At the HSE06+SOC level, hole transport in BaCa$_2$Y$_6$O$_{12}$ in P$\bar{6}$ (remark: The holes are so heavy that they may hop rather than move in bands, which the calculation assumes) shows a peak relaxation-time-normalized power factor at 300 K of 11 ×10¹⁰ W/(m K² s), a peak relaxation-time-normalized power factor at 600 K of 16 ×10¹⁰ W/(m K² s) and a peak relaxation-time-normalized power factor at 900 K of 17 ×10¹⁰ W/(m K² s).
According to HSE06, Cs2Sn2Br4ClI in Amm2 has a hole conductivity effective mass (directional harmonic mean) of 0.144 m_0.